| Formula | Space group | Method | Interband ε2 (3 eV) | Interband ε2 (5 eV) |
|---|---|---|---|---|
| CaLa2Au2 | P4/mbm, tetragonal | DFT (r2SCAN) | 4.0 | 6.8 |
| Pd6AuSb | P-6m2 | DFT (r2SCAN) | 12 | 5.4 |